Simulation summary

Within DFT-r2SCAN, Ag₂SiO₃(O₂) in P2₁, No. 4 is found to have a unit cell volume of 204.8 Å³ and a number of atoms in the cell of 16. Within optB88-vdW, Ca₂La₂Ir in P4/mmm, No. 123 is found to have a unit cell volume of 182.3 Å³, a number of formula units Z of 1 and a volume per atom of 36.45 Å³. Cs₂Cd₃N₂Se in P6/mmm, No. 191 was studied in DFT-PBE, where its volume of the conventional unit cell equals 297.4 Å³ and its number of formula units Z equals 1. Within DFT-r2SCAN, ZrCu₂As₂ in Cmcm, No. 63 is found to have a unit cell volume (Z = 4) of 315.2 Å³ and a volume per atom of 15.76 Å³. Sc8C3NS3 in R-3m was studied in DFT-r2SCAN, where its volume of the conventional unit cell (hexagonal axes, Z = 3) equals 702.9 Å³. YInAlN₃ in P3m1, No. 156 was studied in PET-MAD-S 1.6+D3(BJ) (machine-learned potential), where its cell volume (6 atoms) equals 69.78 Å³. La2O2Te in P-3m1 was studied in DFT-HSE06, where its conventional cell volume equals 112.2 Å³, its number of formula units Z equals 1 and its volume per atom equals 22.43 Å³. BiRh3O6 in C2/m was studied in DFT-r2SCAN, where its unit cell volume (20 atoms) equals 263.2 Å³. Within DFT-PBEsol, YTlSnI₆ in P312, No. 149 is found to have a cell volume V of 390.8 Å³ and a number of atoms in the cell of 9. C12H10Se2 in P21/c was studied in r²SCAN+D3(BJ), where its cell volume V (48 atoms) equals 554.5 Å³. Within DFT-PBEsol, YGaAl₆N₈ in Pm, No. 6 is found to have a unit-cell volume of 182.3 Å³, a number of atoms in the cell of 16 and a volume per atom of 11.40 Å³. sodium iodide (NaI) in Pm-3m, No. 221 was studied in DFT-r2SCAN, where its unit cell volume (2 atoms) equals 66.05 Å³ and its volume per atom equals 33.02 Å³. Within DFT-r2SCAN, Ba₄TiFeTa₂O₁₂ in I4/mmm, No. 139 is found to have a unit-cell volume (Z = 2) of 538.5 Å³. Within DFT-r2SCAN, NbCuSi in P4/nmm, No. 129 is found to have a unit cell volume (6 atoms) of 83.58 Å³. Ga₃Sb₂As in Imm2, No. 44 was studied in DFT-PBEsol, where its cell volume V (12 atoms) equals 318.5 Å³. Within r²SCAN+rVV10, CsAgPaTe₃ in P2₁/m, No. 11 is found to have a cell volume of 454.0 Å³ and a number of atoms in the cell of 12.